Calculated properties

1. NiPt3Be2 [Cmcm]: r²SCAN density 15.26 g/cm³, cohesive energy 5.38 eV/atom, states at Fermi level 0.52 per eV per atom
2. lanthanum cerium lutetium oxide LaCeLu2O6 [Pmc2_1, No. 26]: r²SCAN+U calculated least direct gap 1.91 eV